DFT results

Compound  Space group  System  Theory  Result
Ga1 Ni1 Zr1  Pnma, #62  NM calculation  PBE  density 7.60 g/cm³; cohesive energy 5.14 eV/atom; states at Fermi level 0.72 per eV per atom
RbBiMgPdO6  P312  -  r2SCAN  density 5.05 g/cm³; energy above competing phases -9 meV/atom; cohesive energy 3.99 eV/atom
B3 Mo1 Nb1  Cmcm, #63  -  PBE  density 7.55 g/cm³; energy above competing phases -8 meV/atom; cohesive energy 7.06 eV/atom; states at Fermi level 0.35 per eV per atom
F1 In2 N3 Zn2  Pmc21, #26  -  r2SCAN+rVV10  density 6.15 g/cm³; energy above competing phases 16 meV/atom; cohesive energy 3.56 eV/atom
Co1 F6 Zr1  Pmmm, #47  -  r2SCAN+U  density 3.27 g/cm³; energy above competing phases 92 meV/atom
Au1 H3 Sr2  P-3m1, #164  -  r2SCAN  density 5.73 g/cm³; energy above competing phases 110 meV/atom; cohesive energy 2.92 eV/atom
Mn1 Ni1 O2  Pmmn, #59  -  r2SCAN+U  density 6.05 g/cm³; energy above competing phases 15 meV/atom
As4 Cu1 Sn3  P-43m, #215  -  r2SCAN+rVV10  density 5.57 g/cm³; energy above competing phases 56 meV/atom; cohesive energy 3.38 eV/atom; states at Fermi level 0.35 per eV per atom
Al1 P1 S3 Zn3  R3m, #160  -  PBE  density 3.57 g/cm³; energy above competing phases 14 meV/atom; cohesive energy 3.19 eV/atom
Ba3 In4 Ir7 Zn4  Cmmm, #65  -  r2SCAN  density 11.22 g/cm³; cohesive energy 4.23 eV/atom; states at Fermi level 0.51 per eV per atom
Ba2 Cl2 Cu3 O4  I4/mmm, #139  -  r2SCAN+rVV10  density 4.79 g/cm³; energy above competing phases 14 meV/atom; cohesive energy 4.62 eV/atom
Ta2Fe3P  P63/mmc  -  r2SCAN  density 11.96 g/cm³; cohesive energy 5.93 eV/atom; states at Fermi level 0.67 per eV per atom